PbCs2Cl5Br (I4mm) | PET-MAD-S 1.6 (machine-learned potential) | volume of the unit cell: 602.5 Å³ | number of formula units Z: 2 | volume per atom: 33.47 Å³
Gd2AsIBr (P3m1) | r²SCAN+rVV10 | volume of the unit cell (Z = 1): 152.3 Å³
PdCuO2 (Pmna) | r2SCAN meta-GGA | volume of the unit cell: 92.48 Å³ | number of atoms in the cell: 8
GeW18O38 (P3) | r²SCAN+U | volume of the unit cell: 622.4 Å³ | number of atoms in the cell: 57
SnPbSr2F8 (P4mm) | PBE+D3(BJ) | volume of the unit cell (Z = 1): 196.2 Å³
ScHf (Cmmm) | PBE+rVV10L | volume of the unit cell (4 atoms): 91.49 Å³
W4NiGaC2 (P-6m2) | MS1 | volume of the unit cell: 102.2 Å³ | number of atoms in the cell: 8
CdB2ZrS3O3 (P1) | WC | volume of the unit cell: 163.7 Å³ | number of formula units Z: 1
C26H24MnN6O2S2 (P-1) | r²SCAN+rVV10 | volume of the unit cell (61 atoms): 592.9 Å³
Ge3Sn6C (R3m) | HSE06 hybrid DFT | volume of the unit cell (hexagonal axes, Z = 3): 821.3 Å³ | volume per atom: 27.38 Å³
MgSn(BO3)2 (R-3) | r2SCAN meta-GGA | volume of the unit cell (hexagonal axes): 287.4 Å³ | number of atoms in the cell: 30 | volume per atom: 9.580 Å³
RbWCl6 (C2/c) | r²SCAN+U+rVV10 | volume of the unit cell: 841.9 Å³ | number of atoms in the cell: 32 | volume per atom: 26.31 Å³
MoTa2Ti (Fm-3m) | PET-MAD-S 1.6 (machine-learned potential) | volume of the unit cell (16 atoms): 273.4 Å³
Zr2Ba2O5 (P4/mmm) | SCAN | volume of the unit cell: 146.1 Å³ | number of formula units Z: 1
CdSbO2Cl (P2_1/m) | r2SCAN meta-GGA | volume of the unit cell: 181.5 Å³ | number of formula units Z: 2
GaO (I4/mmm) | MACE-MPA-0+D3(BJ) (machine-learned potential) | volume of the unit cell: 108.4 Å³ | number of atoms in the cell: 8 | volume per atom: 13.55 Å³